Computed values

## CrThS3 (space group Pnma, no. 62)
DFT (r2SCAN) results
dNN(Cr–S): 2.40 Å
dNN(Th–S): 2.81 Å

## CaRhAl4 (space group Pmma, no. 51)
DFT (r2SCAN) results
dNN(Rh–Al): 2.36 Å
dNN(Ca–Rh): 2.94 Å